We ran DFT-r2SCAN on beryllium sulphide (BeS) in #186 and found that its maximum electro-optic figure of merit n³r/ε (ε along the field) is 0.49 pm/V.